Calculated properties

r²SCAN predicts that Cl7TlYbZn (P-1) has a largest atomic moment of 0.87 μB, a magnetisation of 0.00 T and a lead of parallel spins over the best other order of -4 meV per magnetic atom.

r²SCAN gives CeCu2P2Rb (P-3m1) a quadrupole coupling size (Cu) of 55.4 MHz, a highest NQR line (Cu) of 27.7 MHz, a field gradient Vzz (P) of -1.92 ×10²¹ V/m² and a field gradient's asymmetry (P) of 0.00.